Calculations on Br4 S1 V2 (C2/c) with r²SCAN+U+rVV10 yield a net moment of 0.00 μB per formula unit. With DFT (r2SCAN), we obtain for Ga3 Pu2 Zn1 (R-3m) (remark: another spin order may be lower) a net moment of 11.22 μB per formula unit. With DFT (r2SCAN), we obtain for cubic SrF2 (Fm-3m) a net moment of 0.00 μB per formula unit. Calculations on Bi1 Ce7 O16 (Fm-3m) with DFT (r2SCAN) yield a net moment of 0.00 μB per formula unit. With DFT (r2SCAN), we obtain for Co8Mn7CrS16 (P-4) (remark: the magnetic order is undecided) a net moment of 21.00 μB per formula unit. Calculations on B2 RhAl (Pm-3m) with DFT (r2SCAN) yield a net moment of 0.00 μB per formula unit. Calculations on Fe6 Ge4 Zr1 (R-3m) with DFT (r2SCAN) yield a net moment of 0.00 μB per formula unit. Calculations on Lu2W3O12 (Pbcn) with DFT (r2SCAN) yield a net moment of 0.00 μB per formula unit. Calculations on Ti2Ni3Ir3 (P4mm) with r²SCAN+rVV10 yield a net moment of 0.00 μB per formula unit. With r²SCAN+U, we obtain for Gd3 O6 Ti1 (I-4m2) (remark: the magnetic order is undecided) a net moment of 0.00 μB per formula unit. Calculations on Ir3 Pd1 Sb4 (P63/mmc) with DFT (r2SCAN) yield a net moment of 0.00 μB per formula unit. With DFT (r2SCAN), we obtain for Ba2 Ca1 Cu1 F14 Sb2 (C2/c) a net moment of 1.0 μB per formula unit. With DFT (PBE), we obtain for C2 Cr1 Ta1 Ti2 (P63/mmc) (remark: another spin order may be lower) a net moment of 2.29 μB per formula unit. Calculations on Al2 Co3 Ni1 Pt1 Ti3 (Cm) with DFT (r2SCAN) (remark: another spin order may be lower) yield a net moment of 4.70 μB per formula unit. With DFT (r2SCAN), we obtain for Pd6 Si1 Sr2 (Fm-3m) a net moment of 0.00 μB per formula unit. With DFT (r2SCAN), we obtain for Al3 Ga2 Pt3 Si1 (P3m1) a net moment of 0.00 μB per formula unit.